Calculated properties

We ran r2SCAN+rVV10 on Pb7TcS24 (Cm) and found that its unit cell volume (Z = 2) is 1619 Å³.
We ran r2SCAN+rVV10 on TaSe3 (P21/m) and found that its cell volume is 170.6 Å³ and its number of formula units Z is 2.